LaYO₂Te in No. 107 by r2SCAN meta-GGA => position of the strongest Raman peak 464 cm^-1, area fraction of the most intense Raman line in per cent 50, Raman efficiency of the strongest peak 180 ×10⁻⁹ per cm per sr, total Raman scattering efficiency S 350 ×10⁻⁹ per cm per sr, ⟨ε∞⟩ 6.30
InAlSb₂ in No. 122 by r²SCAN+rVV10 and r²SCAN => position of the strongest Raman peak 306 cm^-1, area fraction of the most intense Raman line in per cent 20, Raman efficiency of the strongest peak 2100 ×10⁻⁹ per cm per sr, total Raman scattering efficiency S 11000 ×10⁻⁹ per cm per sr, ⟨ε∞⟩ 12.02